{"compound": "CaZn2GaSi", "space_group": "I-4m2", "method": "SevenNet-0 (machine-learned potential)", "unit cell volume [Å³]": 191.4, "number of formula units Z": 2, "volume per atom [Å³]": 19.14}
{"compound": "CsKPtTe2S", "space_group": "P21/m", "method": "r²SCAN+rVV10", "volume of the conventional unit cell (Z = 2) [Å³]": 398.4, "volume per atom [Å³]": 33.20}
{"compound": "YPt₂PbP", "space_group": "P4/nmm", "method": "GGA-PBE", "conventional cell volume [Å³]": 207.3, "number of formula units Z": 2, "volume per atom [Å³]": 20.73}
{"compound": "Na₃AgS₂", "space_group": "Ibam", "method": "r²SCAN", "unit cell volume [Å³]": 553.0, "number of atoms in the cell": 24}
{"compound": "alpha-CsCl", "method": "PET-OMAD-S (machine-learned potential)", "unit cell volume (Z = 1) [Å³]": 67.08}
{"compound": "Y₄AgZn", "space_group": "P4/mmm", "method": "vdW-DF-C09", "conventional cell volume (6 atoms) [Å³]": 151.3}
{"compound": "TaMoCo", "space_group": "P3m1", "method": "MACE-MPA-0 (machine-learned potential)", "unit cell volume (3 atoms) [Å³]": 45.00}
{"compound": "Si3Ge", "space_group": "Imm2", "method": "SevenNet-0 (machine-learned potential)", "cell volume [Å³]": 340.9, "number of atoms in the cell": 16}
{"compound": "6H-SiC", "space_group": "P6₃mc", "method": "GFN1-xTB (tight binding)", "unit cell volume (Z = 6) [Å³]": 135.4, "volume per atom [Å³]": 11.29}
{"compound": "K₂Li₄AsSb", "space_group": "Pmm2", "method": "PBEsol+D3", "unit cell volume [Å³]": 192.9, "number of atoms in the cell": 8}
{"compound": "rock-salt LaP", "space_group": "Fm-3m", "method": "PET-OMat-S (machine-learned potential)", "unit cell volume (8 atoms) [Å³]": 221.7}
{"compound": "In₂Al₂N₃P", "space_group": "Pmm2", "method": "r²SCAN+rVV10+SOC", "cell volume V [Å³]": 118.4, "number of atoms in the cell": 8, "volume per atom [Å³]": 14.81}